## HfO2 (Pca21), Si on Hf's site next to Ta on Hf's site
hybrid DFT (HSE06) results
remark: some electrons of Si_Hf–Ta_Hf(-7) may be the host's own; Si_Hf–Ta_Hf(-7) may not be converged
magnetic moment (q = -7): 0 Bohr magnetons

## monoclinic CuPaSe₄Tl₂ (P2/m)
r2SCAN+rVV10 results
electron band mass: 1.70 m_e

## K2BiAlTe4 (I-42m)
r2SCAN+rVV10 results
K 3p electron count per atom (filled states): 6.0
occupied K 3p band center relative to the valence band maximum: -14.36 eV
Bi 6s electron count per atom (filled states): 2.0
occupied Bi 6s band center relative to the valence band maximum: -10.97 eV
Bi 6p electron count per atom (filled states): 2.6
Al 3p electron count per atom (filled states): 1.8

## NaAlW2O8 (C2/c), at 300 K
DFT (r2SCAN) results
ω at 50% κ_ph accumulation (100 nm grains): 57 cm-1
ω at 90% κ_ph accumulation (100 nm grains): 316 cm-1

## titanite-type AlCaFO₄Si, missing Ca atom
r2SCAN with HSE06 band edges results
(1−/2−) defect level above the top of the valence band: 2.63 eV
(1−/2−) defect level below the bottom of the conduction band: 4.63 eV

## monoclinic CoCu₂La₈ (C2/m)
DFT (r2SCAN) results
elastic constant C44: 20.4 GPa
elastic constant C55: 7.2 GPa
elastic constant C66: 21.0 GPa
elastic constant C15: -0.8 GPa
elastic constant C25: -0.5 GPa
elastic constant C35: -5.8 GPa

## Ta3AlC2 (P63/mmc)
DFT (r2SCAN) results
B_0: 238 GPa

## monoclinic La₃NOS₂ (C2/m)
HISS+SOC results
calculated smallest valence-to-conduction band gap at the same k-point: 3.360 eV

## triclinic magnesium cobalt pyrophosphate (P1̄)
r2SCAN+U results
distance between the nearest phosphorus and oxygen atoms: 1.50 Å
distance between the nearest cobalt and oxygen atoms: 1.96 Å
distance between the nearest magnesium and oxygen atoms: 2.00 Å

## monoclinic Cs₃S₆ThY₂ (C2/m)
r2SCAN+rVV10 results
distance between the nearest yttrium and sulfur atoms: 2.78 Å
distance between the nearest thorium and sulfur atoms: 2.81 Å
distance between the nearest cesium and sulfur atoms: 3.44 Å

## monoclinic Na₅O₆Re (C2/m), negative charge carriers (e⁻)
HSE06+SOC results
Seebeck coefficient α for a doping density of 1e+18/cm³ at 300 K: -661 μV K⁻¹
Seebeck coefficient α for a doping density of 1e+19/cm³ at 300 K: -463 μV K⁻¹
Seebeck coefficient α for a doping density of 1e+20/cm³ at 300 K: -270 μV K⁻¹
Seebeck coefficient α for a doping density of 1e+21/cm³ at 300 K: -107 μV K⁻¹

## monoclinic BaCoO₅Sb (C2/c)
r2SCAN+U shifted to the HSE06 gap results
direct absorption onset at α = 1 μm⁻¹: 3.18 eV
calculated absorption edge offset above E_g: 0.24 eV
direct absorption onset at α = 10 μm⁻¹: 3.55 eV
direct absorption coefficient at 589 nm: 0.00 per μm
ideal solar cell efficiency for a 0.5 μm thick absorber with direct absorption only: 3.1 %